Li2FeInO4 (I-4m2) was studied in HSE, where its birefringence Δn (λ = 193 nm, HSE06 bands) equals 0.760 and its n(193 nm, HSE06) equals 1.75.